Computed values

According to r2SCAN+U, VAlO3 [P1] has a nearest-neighbour Al–O distance of 1.79 Å and a nearest-neighbour V–O distance of 1.89 Å.
According to r2SCAN+rVV10 with HSE06 band edges, a Si interstitial in ZnSiSb2 [I-42d] has a zero-phonon line (ZPL) for hole capture at q = -1 of 0.74 eV and a Franck–Condon relaxation energy on hole trapping by the -1 charge state of 0.47 eV.
According to r2SCAN + spin-orbit coupling, electron carriers in Cr2ScAgO8 [I-4m2] (remark: The undoped crystal's own electrons and holes change the coefficient by 10 μV/K or more up to 10¹⁹ per cm³ at 900 K, and the second set's often at heavier doping and lower temperature too. Those values hang on the gap, and on giving electrons and holes the same relaxation time. r2SCAN usually makes a gap too narrow. HSE06 gives these bands a gap of 1.73 eV) has a Seebeck coefficient at 300 K and a carrier concentration of 1e+18 cm⁻³ of -537 μV K⁻¹, a Seebeck coefficient at 300 K and a carrier concentration of 1e+19 cm⁻³ of -340 μV K⁻¹, a Seebeck coefficient at 300 K and a carrier concentration of 1e+20 cm⁻³ of -158 μV K⁻¹ and a Seebeck coefficient at 300 K and a carrier concentration of 1e+21 cm⁻³ of -43 μV K⁻¹.
At the DFT (r2SCAN) level, IrSc2Si2 [P4/mbm] shows a main component Vzz of the EFG tensor at Sc of -0.84 ×10²¹ V/m², a quadrupole asymmetry parameter for scandium of 0.88, an unsigned quadrupole coupling constant (QCC) of Sc of 4.44 MHz and a Sc NQR frequency ν_NQR (highest line) of 0.873 MHz.